When rhombohedral SrCeO3 (R3c) is calculated with DFT (r2SCAN), the r2SCAN phonon thermal conductivity in the a direction at 600 K from Boltzmann transport theory is 2.30 W m-1 K-1, the component of the lattice thermal conductivity tensor along b at 600 K (DFT-r2SCAN, BTE) is 2.30 W m-1 K-1, the κL along c at 600 K (r2SCAN-BTE) is 1.87 W m-1 K-1, the Λ50 at 600 K (phonon BTE, r2SCAN) is 24.8 nm, the κL (avg., isotopically pure, 600 K, r2SCAN-BTE) is 2.16 W m-1 K-1 and the 4ph scattering rate Γ_4ph normalised by the total rate for heat-carrying modes at 600 K (BTE with r2SCAN force constants) is 10.5 %.